Calculated properties

compound  space group  method  net moment per formula unit [μB]
cubic K4CdNp3O12  Im-3m, No. 229  r²SCAN  0.00
tetragonal RbCrF4  P4/mbm, No. 127  r²SCAN  0.00